DFT results

Crystal & Space group & Functional & Result \\
\hline
Ac2RuO6 & P21/c & r2SCAN meta-GGA & energy above hull 17 meV/atom; cohesive energy 5.92 eV/atom; density 7.68 g/cm³; formation energy with spin-orbit coupling -2.543 eV/atom \\
Cr1 N4 Y2 & P21/m, No. 11 & r2SCAN meta-GGA & energy above hull 75 meV/atom; cohesive energy 5.70 eV/atom; density 5.09 g/cm³ \\